First-principles data

SCAN gives lead tetraborate in Pmn21 a calculated Eg (direct) of 5.32 eV. HSE06 predicts that Sr5Bi2O2 in P4/mmm has a calculated Eg (direct) of 1.19 eV, a calculated electronic band gap Eg with SOC included of 0.63 eV and a calculated spin-orbit-corrected direct band-gap energy of 0.63 eV.